According to r²SCAN+rVV10 with HSE06 band edges, a Nb₅Te₄(110)/AlN(11-20) stack (remark: this method failed a lab check: a barrier's change between two metals on one substrate) has an electron barrier height of 2.72 eV and a hole barrier height of 2.92 eV.
According to r²SCAN+rVV10 with HSE06 band edges, Sb(0001) on top of CeO₂(111) has an electron barrier height of 0.929 eV.
At the r²SCAN+rVV10 with HSE06 band edges level, I4/mmm In(101) on R-3 La4Ti3O12(0001) (remark: this method failed a lab check: a barrier's change between two metals on one substrate) shows an electron barrier height of 0.573 eV and a hole barrier height of 3.92 eV.
At the r²SCAN with HSE06 band edges level, Sr5Si3 on Si(110), with segregated B (remark: this method failed its lab check) shows an electron barrier height of 0.63 eV and a hole barrier height of 0.49 eV.
According to r²SCAN+rVV10 with HSE06 band edges, a Ta₂C(0001)/SrF₂(111) stack (remark: this method failed a lab check: a barrier's change between two metals on one substrate) has an electron barrier height of 2.86 eV and a hole barrier height of 6.21 eV.
At the r²SCAN+rVV10 with HSE06 band edges level, Ni(111) on top of SnO(001) shows an electron barrier height of -0.16 eV.
At the r²SCAN with HSE06 band edges level, the YPt₂/F-terminated diamond(111) metal-semiconductor junction (remark: this method failed its lab check) shows an electron barrier height of 0.28 eV and a hole barrier height of 5.01 eV.
According to r²SCAN with hybrid band edges, amorphous Lu2Zr2O7 on GaN (remark: a learned potential made the glass; this method failed a lab check: barrier for electrons) has a conduction-edge offset (Lu₂Zr₂O₇ relative to GaN) of 1.554 eV.